DFT results

tetragonal Mn2Sb, double counting: fixed, kelvin: 600; PBEsol+DMFT at 600 K with a fixed double counting, paramagnetic; energy gap from paramagnetic DMFT: 0.0 eV; maximum persistent local magnetic moment along one axis in the paramagnetic state (DMFT): 3.7 μ_B; largest single-axis instantaneous local moment from dynamical mean-field theory: 3.82 μ_B
NiSeO4 in Cmcm; r²SCAN+U; calculated direct gap E_g^dir: 3.64 eV
LiYbSn in P-6m2, no spin; r²SCAN; bulk modulus: 41 GPa
chalcopyrite CuAlTe2; PET-OMAD-S (machine-learned potential); elastic stiffness constant C44: 29.75 GPa; ν_VRH: 0.332; polycrystalline longitudinal sound velocity: 3.989 km/s; polycrystalline transverse sound velocity: 2.000 km/s; elastic-constant Debye temperature T_D: 222.7 K [measured: Debye temperature 303 K (chalcopyrite)]